Calculated properties

We ran r2SCAN + SOC on conduction electrons in SnO (Pca21, No. 29) and found that its (S²σ/τ)_max at room temperature is 12 ×10¹⁰ W/(m K² s), its (S²σ/τ)_max at T = 600 K is 43 ×10¹⁰ W/(m K² s) and its (S²σ/τ)_max at T = 900 K is 78 ×10¹⁰ W/(m K² s).
We ran r2SCAN + SOC on conduction electrons in Ba4BiAsO (I4mm, No. 107) (remark: The undoped crystal's own electrons and holes change the coefficient by 10 μV/K or more up to 10¹⁸ per cm³ at 600 K and up to 10¹⁹ at 900 K, and the second set's often at heavier doping and lower temperature too. Those values hang on the gap, and on giving electrons and holes the same relaxation time. r2SCAN usually makes a gap too narrow. HSE06 gives these bands a gap of 0.70 eV) and found that its peak relaxation-time-normalized power factor at room temperature with S at least 100 μV K⁻¹ in absolute value is 2.5 ×10¹⁰ W/(m K² s), its peak relaxation-time-normalized power factor at 600 K with S at least 100 μV K⁻¹ in absolute value is 6.7 ×10¹⁰ W/(m K² s) and its peak relaxation-time-normalized power factor at 900 K with S at least 100 μV K⁻¹ in absolute value is 20 ×10¹⁰ W/(m K² s).
When hole transport in MoS2 (P63/mmc, No. 194) is calculated with r2SCAN + SOC, the (S²σ/τ)_max at T = 900 K is 29 ×10¹⁰ W/(m K² s).
When conduction electrons in SrThBr6 (Pmma, No. 51) is calculated with HSE06 + SOC, the (S²σ/τ)_max at T = 600 K is 3.8 ×10¹⁰ W/(m K² s) and the (S²σ/τ)_max at T = 900 K is 3.8 ×10¹⁰ W/(m K² s).
When hole transport in TaNiP (Pnma, No. 62) is calculated with r2SCAN + SOC (remark: The undoped crystal's own electrons and holes change the coefficient by 10 μV/K or more up to 10²¹ per cm³ at 300 K, up to 10²¹ at 600 K and up to 10²¹ at 900 K, and the second set's often at heavier doping and lower temperature too. Those values hang on the overlap, and on giving electrons and holes the same relaxation time. r2SCAN can close a real gap. HSE06 gives these bands no gap), the (S²σ/τ)_max at room temperature is 17 ×10¹⁰ W/(m K² s), the (S²σ/τ)_max at T = 600 K is 29 ×10¹⁰ W/(m K² s) and the (S²σ/τ)_max at T = 900 K is 17 ×10¹⁰ W/(m K² s).
When conduction electrons in Pd5GaP (P4/mmm, No. 123) is calculated with r2SCAN + SOC (remark: The undoped crystal's own electrons and holes change the coefficient by 10 μV/K or more up to 10²¹ per cm³ at 300 K, up to 10²¹ at 600 K and up to 10²¹ at 900 K, and the second set's often at heavier doping and lower temperature too. Those values hang on the overlap, and on giving electrons and holes the same relaxation time. r2SCAN can close a real gap), the (S²σ/τ)_max at room temperature is 0.35 ×10¹⁰ W/(m K² s), the (S²σ/τ)_max at T = 600 K is 1.2 ×10¹⁰ W/(m K² s) and the (S²σ/τ)_max at T = 900 K is 2.8 ×10¹⁰ W/(m K² s).
We ran HSE06 + SOC on conduction electrons in In2SiTe (I-42d, No. 122) and found that its peak relaxation-time-normalized power factor at room temperature with S at least 100 μV K⁻¹ in absolute value is 1.0 ×10¹⁰ W/(m K² s) and its peak relaxation-time-normalized power factor at 600 K with S at least 100 μV K⁻¹ in absolute value is 40 ×10¹⁰ W/(m K² s).
We ran HSE06 + SOC on hole transport in AgNbO3 (Cmcm, No. 63) and found that its (S²σ/τ)_max at room temperature is 24 ×10¹⁰ W/(m K² s), its (S²σ/τ)_max at T = 600 K is 37 ×10¹⁰ W/(m K² s) and its (S²σ/τ)_max at T = 900 K is 37 ×10¹⁰ W/(m K² s).